DFT results

At the r2SCAN+rVV10 level, Fr2Cd2S3 (C2/m) shows a closest Cd–S contact distance of 2.47 angstrom and a closest Fr–S contact distance of 3.43 angstrom.

At the r2SCAN+DMFT at 600 K with a fixed double counting level, TiV2Co9 (P-3m1) (double counting: fixed, bands: r2scan, kelvin: 600) shows a magnetic-ion contribution to the states at the poorer edge of the DMFT gap (0 if there is no gap or a wide band sets it) of 0.00 %.

At the r2SCAN+rVV10 shifted to the HSE06 gap level, CaAuScTe3 (Cmcm) shows a refractive index n_a at 589 nm of 3.78, a b-axis refractive index at 589 nm of 4.16 and a refractive index n in the crystallographic c direction at λ = 589 nm of 4.93.

According to r2SCAN+U, Ti2O2F3 (Cc) has a shear modulus μ of 53.4 GPa, a modulus of elasticity in tension of 137 GPa, a Poisson coefficient of 0.29, a density of 3.81 g cm⁻³, a bulk modulus of elasticity of 104 GPa and an A^U of 1.6.

At the DFT-r2SCAN level, CoRu6Si (P4/mmm) shows a max. atomic moment of 1.76 μ_B, a saturation magnetisation μ_0M_s of 0.00 T, a modulus of the electron spin polarization P(E_F) of 0.00 % and a FM stabilisation energy against the most favourable competing order of -40 meV per magnetic atom.

According to r2SCAN with HSE06 band edges, H in an interstitial position (H_i) in monazite-type LaVO4 has a number of unpaired electrons in the +1 charge state of 0.00, a number of unpaired electrons in the 0 charge state of 1 and a number of unpaired electrons in the -1 charge state of 0.00.

According to DFT-r2SCAN, Ba2Ru3O9 (I23) has an electronic DOS at the Fermi energy of 0.12 per eV per atom.

At the G₀W₀@r2SCAN, with the vacuum from r2SCAN level, the (10-1) surface of Mg5ZnO6 (C2/m) (atoms: as cut) shows a surface ionization energy (G0W0) of 6.49 eV and an E_vac − E_CBM (G_0W_0) of -0.28 eV.

According to r2SCAN+rVV10, CuCdCl4·4H2O (P-1) has a maximum phonon wavenumber of 3698 cm⁻¹, a frequency of the uppermost LO branch as q → 0 of 3698 cm⁻¹, an arithmetic mean of the phonon frequencies of 885 cm⁻¹, a Debye temperature θ_D from the average phonon frequency of 1698 K, a maximum phonon gap of 1439 cm⁻¹ and a ZPVE of 164.6 meV/atom.

According to r2SCAN shifted to the HSE06 gap, AcNpO5 (Immm) has a direct absorption edge (α = 1 μm⁻¹) of 3.80 eV, a theoretical E_onset − E_g of 0.78 eV, a direct absorption edge (α = 10 μm⁻¹) of 3.89 eV, an α_dir(589 nm) of 0.00 per μm and an ideal solar cell efficiency for a 0.5 μm thick absorber with direct absorption only of 0.6 %.

At the DFT-HSE06 level, substitutional Al on the Hf site adjacent to an O vacancy (Al_Hf–V_O) in monoclinic HfO2 (P21/c) shows a binding energy ((Al_Hf–V_O)^{2+} formed from Al_Hf^{0} + V_O^{2+}, positive means attraction) of 0.95 eV, a binding energy ((Al_Hf–V_O)^{+} formed from Al_Hf^{-} + V_O^{2+}, positive means attraction) of 1.26 eV, a binding energy ((Al_Hf–V_O)^{0} formed from Al_Hf^{-} + V_O^{+}, positive means attraction) of 0.62 eV, a binding energy ((Al_Hf–V_O)^{-} formed from Al_Hf^{-} + V_O^{0}, positive means attraction) of 0.06 eV and a binding energy ((Al_Hf–V_O)^{2-} formed from Al_Hf^{-} + V_O^{-}, positive means attraction) of -0.21 eV.

At the DFT-r2SCAN level, ScMg2In (Amm2) shows a real part ε_1 of the complex permittivity for 633 nm light of -5.7 and an imaginary part of the dielectric function at 633 nm of 21.

According to DFT-r2SCAN, ordered W0.5Mo0.5(111) (Fd-3m) (outermost layer Mo, subsurface W) has a mean tensile surface stress (τ_11 + τ_22)/2 of 1.8 N/m.

At the HSE06+BSE level, ordered NaBa0.5Sr0.5BO3 (Cm) (+1% biaxial strain in the (100) plane) shows a binding energy of the lowest Q = 0 exciton of 0.784 eV and an index of refraction n at a wavelength of 589 nm accounting for electron-hole attraction of 1.804.

At the r2SCAN+rVV10 with HSE06 band edges level, Fm-3m CaO(100) on P63/mmc LiNbO2(0001) shows a VBO (film relative to the substrate) of -2.85 eV and a CBO (film relative to the substrate) of 0.100 eV.

At the r2SCAN+rVV10 with HSE06 band edges level, a native Te interstitial (Te_i) in Ga2GeTe (I-42d) (remark: further charges may be stable) shows a zero-phonon line (ZPL) for hole capture at q = -2 of 0.94 eV, an E_rel (h⁺ capture at q = -2) of 0.26 eV, an avg. phonon energy (h⁺ capture at q = -2) of 15 meV, a lower bound on the electron–phonon coupling strength (Huang–Rhys S) for hole capture at defect charge -2 of 17.5, a classical activation energy for non-radiative capture of a hole by the defect with charge -2 of 0.43 eV and a PL peak position for radiative hole capture by the -2 charge state of 0.68 eV.

According to DFT-r2SCAN, substitutional Zn on the Si site (Zn_Si) (site 3 of 3) in ordered PdGe0.25Si0.75 (Pm) (1 in 12) has a cell parameter a of 5.674 angstrom, a lattice constant b of 3.413 angstrom, a lattice parameter c of 6.237 angstrom, a ⟨d⟩ from the doped site to its 8 NNs of 2.656 angstrom and a change in average atomic volume of -0.084 %.

At the r2SCAN+rVV10 level, NiAl2S4 (P-3m1) shows an exfoliation energy of 15.7 meV/Å² and a non-dispersion part of the exfoliation energy of 2.54 meV/Å².

According to DFT-r2SCAN, the a-SiO2/a-HfO2 interface with Dy–Pb oxide interlayer (cation ratio 50:50) (remark: a learned potential made the glass) has a ΔV_T of -0.654 V, a change in thickness on adding the layer of 2.80 angstrom and a per-cation energy referenced to the corresponding crystalline oxide of -0.234 eV.

At the r2SCAN+D3(BJ)-ATM level, La2O3 (Pnma) shows a lowest zone-centre optic mode frequency (negative when imaginary) of 41.60 cm⁻¹, a direction-averaged optical dielectric constant of 4.718 and a static refractive index n(0) averaged over directions of 2.172. As measured, La2O3 (P-3m1) has an electronic permittivity of 4 (refractive index squared) and a refractive index of 2.

According to DFT-r2SCAN, Zn2GaSbO6 (R3) (at 600 K) has a 50% thermal conductivity accumulation frequency at 100 nm grain size of 81 cm⁻¹ and a 90% thermal conductivity accumulation frequency at 100 nm grain size of 271 cm⁻¹.

At the DFT-r2SCAN level, B2CS(110) (I-42d) (outermost layer B, subsurface CS) shows a bulk CBM minus lowest unoccupied surface-state energy of 0.44 eV and a mean tensile surface stress (τ_11 + τ_22)/2 of 0.2 N/m.

According to r2SCAN+rVV10, C6H2Cl2INO2 (Pnma) has a distance to the convex hull of 486 meV/atom, a cohesive energy of 4.69 eV per atom, a density of 2.50 g cm⁻³ and a SOC-corrected formation energy of -0.015 eV per atom.

At the DFT-r2SCAN level, La5Sn3Br (P63/mcm) shows an average atomic basin volume of lanthanum from Bader analysis of 26.1 Å3, an average atomic basin volume of tin from Bader analysis of 43.0 Å3 and an average atomic basin volume of bromine from Bader analysis of 28.0 Å3.